Calculated properties

crystal  space group  case  theory  result  expt.
lanthanum yttrium oxide (100) [Pnma] with a sodium telluride (110) [Fm-3m] overlayer  -  -  r2SCAN+rVV10 with HSE06 band edges  valence band offset (film relative to the substrate) 1.43 eV; conduction band offset (film relative to the substrate) -2.20 eV  -
LaFe2In  No. 51  -  r2SCAN meta-GGA  La 5d partial density of states at the Fermi level per eV per La atom 0.71; La 4f partial density of states at the Fermi level per eV per La atom 0.091; Fe 3d partial density of states at the Fermi level per eV per Fe atom 0.77; In 5s partial density of states at the Fermi level per eV per In atom 0.048; In 5p partial density of states at the Fermi level per eV per In atom 0.40  -
Mg2HfIr3  Cmmm  -  r2SCAN meta-GGA  calculated band-gap energy 0.00 eV  -
Rb4AcNp3O12  No. 229  -  r2SCAN shifted to the HSE06 gap  refractive index extrapolated to infinite wavelength 1.99; optical dielectric constant 3.98; index of refraction at 589 nm 2.06; V-number 18; absorption threshold for vertical transitions at α = 1 μm⁻¹ 2.99 eV; calculated absorption onset energy minus bandgap 0.07 eV  -
MgNiSnO4  No. 74  600 K  r2SCAN+U  lattice component of thermal conductivity (κl) 11 W/mK; isotopically pure κph 12 W/mK; lattice thermal conductivity of a polycrystal with 100 nm grains 6.4 W/mK; lattice thermal diffusivity (D_lat) 3.4 mm²/s; isochoric heat capacity per unit volume 3.35 MJ/(m³ K); heat-capacity-weighted phonon–phonon linewidth in per cent of frequency 2.1  -
CoBr2  P-3m1  -  vdW-DF2  heat of formation -0.43 eV per atom  formation enthalpy = -215.7 kJ/mol (hexagonal, 298 K)
Ti6Ni5Cu  No. 2  -  r2SCAN meta-GGA  heat of formation -0.32 eV per atom  -
RbLi6VO6  R-3m  -  PBE+U  length of lattice vector a 8.175 Å; c-axis length 7.187 Å  -
monazite-type PrPO4  -  300 K  r2SCAN meta-GGA  median mean free path Λ of thermal energy carriers 25 nm; median vg (heat carriers) 2.8 km/s; median τph (heat carriers) 7.3 ps  -
NiZrSe2  No. 10  -  r2SCAN meta-GGA  Ni 3d partial density of states at the Fermi level per eV per Ni atom 0.16; Zr 4d partial density of states at the Fermi level per eV per Zr atom 0.16; Se 4p partial density of states at the Fermi level per eV per Se atom 0.046  -
FeWO3F2  No. 63  -  r2SCAN+U  mean Bader atomic volume of iron 10.3 Å3; mean Bader atomic volume of tungsten 8.9 Å3; mean Bader atomic volume of oxygen 15.2 Å3; mean Bader atomic volume of fluorine 13.1 Å3  -
V2Al  No. 69  -  r2SCAN meta-GGA  ρ 5.14 g/cc; cohesive energy (E_coh) 4.50 eV per atom; Fermi-level density of states 0.72 per eV per atom  -
Ni3Ge0.25Sn0.75  No. 221  random solid solution  r2SCAN meta-GGA  heat of formation -0.15 eV per atom  -
Ba2ZrSnO6  No. 123  -  SevenNet-l3i5 (machine-learned potential)  K0 147 GPa  -
Be2PdS3  No. 131  temperature: 300  r2SCAN meta-GGA  highest principal lattice thermal conductivity (LTC) at room temperature from an r2SCAN phonon BTE calculation 63.70 W/mK; isotope-pure κph at room temperature, averaged over directions (BTE, r2SCAN) 52.41 W/mK; Γ_4ph/Γ_total of heat-carrying phonons at room temperature (r2SCAN, BTE) 5.0 %; thermal-conductivity-weighted median phonon mean free path at room temperature from r2SCAN BTE calculations 113.8 nm; lattice contribution to the thermal conductivity along a at room temperature (Boltzmann transport, r2SCAN functional) 63.70 W/mK; lattice contribution to the thermal conductivity along b at room temperature (Boltzmann transport, r2SCAN meta-GGA) 63.70 W/mK  -
Ba2Mg2Ga  No. 15  -  r2SCAN meta-GGA  electronic density of states at the Fermi level N(EF) 0.55 per eV per atom  -